tetragonal BiCaNSr2 [P4/mmm]
functional: PET-OMAD-S (machine-learned potential)
mean linear thermal expansion coefficient at 300 K: 18.61 10⁻⁶/K
mean Grüneisen parameter at 300 K: 1.777
heat capacity at constant pressure at 300 K: 120.75 J/(mol K)
entropy at 298.15 K: 192.10 J/(mol K)

delafossite AlCuO2 [R-3m], 6 GPa
functional: PET-OMAD-S (machine-learned potential)
entropy at 298.15 K: 64.68 J/(mol K)
experiment: AlCuO2 (R-3m) at ambient pressure: standard entropy = 67 J/(mol K) (298 K)

hexagonal Zr-Al-Sn compound Zr5AlSn3 [P63/mcm]
functional: PBEsol, quasi-harmonic to first order, at constant pressure, with the electrons' part, if any
heat capacity at constant pressure at 300 K by PBEsol: 218.7 J/(mol K)

tetragonal BiPoTh [P4/nmm]
functional: PET-MAD, harmonic, on a structure that the potential relaxed and DFT didn't
ratio of the lowest phonon gap's upper edge to its lower (1 if there is no gap) by a learned potential: 1
zero-point energy by a learned potential: 15.4 meV per atom
vibrational entropy at 298 K by a learned potential: 147.9 J/(mol K)

orthorhombic Sc-Cu-Be compound ScCuBe4 [Cmmm]
functional: r²SCAN, harmonic, at constant volume
harmonic heat capacity at 298 K by r2SCAN: 111.6 J/(mol K)

monoclinic ordered K0.5Na0.5Si4 [P2/m]
functional: a learned potential, harmonic, at constant volume, on a structure that the potential relaxed and DFT didn't
harmonic heat capacity at 298 K by a learned potential: 104.5 J/(mol K)

tetragonal BaHI [P4/nmm]
functional: GGA-PBEsol
lowest optical phonon at the zone centre (negative if imaginary): 63.00 cm⁻¹
mean linear thermal expansion coefficient at 300 K: 23.05 10⁻⁶/K
thermal expansion coefficient across the c axis at 300 K: 15.37 10⁻⁶/K
thermal expansion coefficient along the c axis at 300 K: 38.40 10⁻⁶/K
mean Grüneisen parameter at 300 K: 1.661
heat capacity at constant pressure at 300 K: 60.90 J/(mol K)

tetragonal NdSbTe [P4/nmm]
functional: PBEsol, harmonic
ratio of the lowest phonon gap's upper edge to its lower (1 if there is no gap) by PBEsol: 1
zero-point energy by PBEsol: 19.6 meV per atom
vibrational entropy at 298 K by PBEsol: 129.6 J/(mol K)